First-principles data

## WTeS (Pnnm)
r²SCAN+rVV10 results
unit cell volume (12 atoms): 262.1 Å³

## Li₂YCu₂Si₂ (P6₃/mmc)
r2SCAN results
unit cell volume (14 atoms): 226.1 Å³

## C₃₂H₂₆O₆ (P1̄)
r²SCAN+rVV10 results
unit cell volume: 568.3 Å³
number of formula units Z: 1
volume per atom: 8.880 Å³

## AgPdP2O7 (C2)
r2SCAN results
unit cell volume (22 atoms): 265.1 Å³

## Fe2Co (I4/mmm)
PBEsol results
unit cell volume (6 atoms): 66.29 Å³

## NaTl-type LiCd
r2SCAN results
unit cell volume (16 atoms): 297.0 Å³

## Tl₄Pa₃SbO₁₂ (Im3̄m)
r2SCAN results
unit cell volume: 633.2 Å³
number of formula units Z: 2

## Ga5As3Sb2 (R3m)
PBEsol results
unit cell volume (hexagonal axes): 750.0 Å³
number of formula units Z: 3
volume per atom: 25.00 Å³

## MgSc₂S₄ (magnesium scandium sulfide) (R3̄m)
HSE06+D3 results
unit cell volume (hexagonal axes): 503.1 Å³
number of formula units Z: 3

## MgAg4Zn3 (Pmm2)
r2SCAN results
unit cell volume: 130.0 Å³
number of formula units Z: 1

## Sn₂Si (P3m1)
r2SCAN results
unit cell volume (Z = 2): 179.1 Å³

## TiPt2Al (Fm-3m)
AM05 results
unit cell volume: 239.0 Å³
number of formula units Z: 4
volume per atom: 14.94 Å³

## Hf₂CN (Pm)
r2SCAN results
unit cell volume (12 atoms): 143.8 Å³

## MgAc₂O₄ (I4/mmm)
r2SCAN results
unit cell volume (14 atoms): 205.5 Å³

## CdCuPF (P6̄m2)
LDA results
unit cell volume: 67.06 Å³
number of formula units Z: 1

## CaAu2Si2 (I4/mmm)
PBEsol results
unit cell volume: 185.2 Å³
number of atoms in the cell: 10

## RuSi₂O₆ (P2₁)
r2SCAN results
unit cell volume: 859.0 Å³
number of atoms in the cell: 72

## C49 TiSi2 (Cmcm)
PBEsol results
unit cell volume (Z = 4): 167.0 Å³

## CsClF₂ (Pnnm)
PET-MAD-S 1.6 (machine-learned potential) results
unit cell volume (8 atoms): 210.2 Å³
volume per atom: 26.27 Å³

## Mg₃Sb₂ (trimagnesium diantimonide) (Pn3̄m)
PET-OMat-S (machine-learned potential) results
unit cell volume: 298.0 Å³
number of atoms in the cell: 10

## Mn5FeRh6 (Immm)
r2SCAN results
unit cell volume (24 atoms): 333.8 Å³
volume per atom: 13.91 Å³

## Sc₂SiTe (R3̄m)
r2SCAN results
unit cell volume (hexagonal axes): 277.9 Å³
number of atoms in the cell: 12
volume per atom: 23.16 Å³

## LiScBr₄ (P2/m)
LDA results
unit cell volume (Z = 1): 149.0 Å³

## Ba₂NiCd (R3m)
vdW-DF3-opt2 results
unit cell volume (hexagonal axes): 447.5 Å³
number of formula units Z: 3